compound; symmetry; theory; calculated band-gap energy [eV]
Ti2PdS6; P-1; r²SCAN+D3(BJ); 0.52